Calculated properties

Within r2SCAN+U+rVV10 shifted to the HSE06 gap, trigonal NpMnKCl6 (P-31c, no. 163) is found to have a direct absorption onset at α = 1 μm⁻¹ of 3.90 eV, a calculated optical absorption onset relative to E_g of 0.14 eV, a direct absorption onset at α = 10 μm⁻¹ of 4.84 eV, an α_direct at λ = 589 nm of 0.00 per μm and a limiting efficiency of a 0.5-micrometre-thick solar cell based on the direct absorption spectrum of 0.1 %. Within DFT (LDA), NaAlP2S6 (C2) is found to have a calculated E_gap of 2.6 eV. Within DFT-HSE06, DGG garnet (remark: 4f levels left out) is found to have a calculated E_gap of 5.3 eV. Within r2SCAN, for one domain at 0 K, orthorhombic Zn2SrO3 (Imm2, no. 44) is found to have an abs(d_33) of 38.3 pC/N. tetragonal RuMgLaRaO6 (I-4, no. 82) was studied in r2SCAN shifted to the HSE06 gap, where its refractive index at 589 nm (E ⊥ c) equals 2.48 and its n_c(589 nm) equals 2.46. Within DFT-PBEsol, the (110) surface of BaCa4Te5 (C2/m) (8.6 Å film) is found to have an E_vac − E_VBM of 4.7 eV. Within DFT-HSE06, tetragonal In2GeSe(0 0 1) (I-42d, no. 122) (terminated by a half layer of In over GeSe, from the bulk band edges) is found to have an E_vac − E_VBM of 4.8 eV. Within DFT-r2SCAN, orthorhombic PtCa2O4 (Pbam, no. 55) is found to have a Fröhlich coupling constant α for electrons of 2.13, a conduction-band polaron binding energy of 128 meV, an electron effective mass including polaronic renormalisation of 1.9 m_e and an average LO phonon energy of 59 meV. tetragonal GaIrNiMn (I-4m2, no. 119) was studied in DFT-r2SCAN, where its intensity reflection coefficient at 450 nm equals 58 %, its intensity reflection coefficient at 550 nm equals 61 %, its intensity reflection coefficient at 633 nm equals 62 % and its intensity reflection coefficient at 650 nm equals 61 %. tetragonal PbCs2Cl4 (I4/mmm, no. 139) was studied in r2SCAN+rVV10, where its main component V_zz of the EFG tensor at Cs equals -3.38 ×10²¹ V/m², its (V_xx − V_yy)/V_zz at the Cs site equals 0.00, its modulus of the cesium nuclear quadrupole coupling e²Qq/h equals 0.280 MHz, its Cs NQR frequency ν_NQR (highest line) equals 0.060 MHz, its main component V_zz of the EFG tensor at Pb equals -4.63 ×10²¹ V/m² and its (V_xx − V_yy)/V_zz at the Pb site equals 0.00. Within DFT-PBEsol, the (010) surface of Al5NP3As (Imm2) (3.8 Å film) is found to have a mean distance to the closest neighbouring atom of 2.176 Å, a geometric slab thickness excluding atomic radii of 5.360 Å and a closest atom–atom distance of 1.809 Å. Within DFT-r2SCAN, orthorhombic CuPbRbF6 (Imma, no. 74) is found to have an average volume per atom of 17 Å^3/atom. Within PET-OMAD-S (machine-learned potential), tetragonal InIr4Sc5(1 1 0) (P4/mmm, no. 123) (8.8 Å film) is found to have a surface energy of 1.7 J m-2. orthorhombic Co6FeMn5 (Cmmm, no. 65) was studied in DFT-r2SCAN, where its logarithmic volume derivative of the magnetic moment equals 0.27 and its bulk modulus (K) equals 207 GPa. Within r2SCAN+rVV10 with HSE06 band edges, Mo vacancy in 3R-MoTe2 (R3m) (in the growth that favours it most) (remark: further charges may be stable) is found to have a formation energy in the +1 charge state with the Fermi level at the valence band maximum of 2.59 eV, a formation energy in the 0 charge state with the Fermi level at the valence band maximum of 2.89 eV, a formation energy in the -1 charge state with the Fermi level at the valence band maximum of 3.46 eV, a formation energy in the -2 charge state with the Fermi level at the valence band maximum of 4.25 eV, a formation energy in the -3 charge state with the Fermi level at the valence band maximum of 5.43 eV and a formation energy in the -4 charge state with the Fermi level at the valence band maximum of 6.82 eV. trigonal VTaI6 (P-31m, no. 162) was studied in r2SCAN+U+rVV10, where its effective density of states at the valence band edge at room temperature equals 3.7e+19 cm^-3, its VB1–VB2 splitting in the spin channel of the VBM equals 1.57 eV and its energy separation between the spin-up and spin-down valence-band maxima equals 0.85 eV.